Computed values

When SnPbSSe [P2/m, no. 10] (uniaxially strained by -1.5% along [100]) is calculated with r2SCAN meta-GGA, the lowest optical phonon frequency at Γ (imaginary shown as negative) is -85.03 cm⁻¹.
When Tl3AsSe3 [R3m, no. 160] is calculated with PET-MAD-S 1.6 (machine-learned potential), the lowest optical phonon frequency at Γ (imaginary shown as negative) is 25.06 cm⁻¹.
We ran r2SCAN meta-GGA on CoMgGe [P4/nmm, no. 129] and found that its lowest optical phonon frequency at Γ (imaginary shown as negative) is 147.2 cm⁻¹.
We ran r2SCAN meta-GGA on TiBaP2S8 [P-3, no. 147] ((0001)-plane biaxial strain: +4.5%, cell clamped out of plane) and found that its lowest optical phonon frequency at Γ (imaginary shown as negative) is 35.10 cm⁻¹.
We ran optB88-vdW on TiSn2Te6 [R-3, no. 148] and found that its lowest optical phonon frequency at Γ (imaginary shown as negative) is 41.58 cm⁻¹.
We ran rVV10 on In2BiSbTe6 [Cm, no. 8] (+4.5% [100]/[010] shear strain) and found that its lowest optical phonon frequency at Γ (imaginary shown as negative) is 29.25 cm⁻¹.
When La2Mg3Ba [P4/mmm, no. 123] (uniaxially strained by -4.5% along [110]) is calculated with r2SCAN meta-GGA, the lowest optical phonon frequency at Γ (imaginary shown as negative) is 55.94 cm⁻¹.
When PtWZr6 [I4/mmm, no. 139] is calculated with r2SCAN meta-GGA, the lowest optical phonon frequency at Γ (imaginary shown as negative) is 98.38 cm⁻¹.
When Au3Cu3Co2 [P2/m, no. 10] is calculated with MACE-MPA-0 (machine-learned potential), the lowest optical phonon frequency at Γ (imaginary shown as negative) is -33.59 cm⁻¹.
We ran HSE06 hybrid DFT on NiRu3Mo2 [P-6m2, no. 187] and found that its lowest optical phonon frequency at Γ (imaginary shown as negative) is 55.92 cm⁻¹.
When K4AuCl3 [Pm-3m] is calculated with DFT (PBEsol), the lowest optical phonon frequency at Γ (imaginary shown as negative) is 31.48 cm⁻¹, the average high-frequency dielectric constant is 2.750, the directionally averaged long-wavelength refractive index is 1.658 and the optical birefringence (extraordinary minus ordinary) is 0.000.
When Ge5C3 [R3m] is calculated with GFN1-xTB (tight binding), the lowest optical phonon frequency at Γ (imaginary shown as negative) is 45.36 cm⁻¹.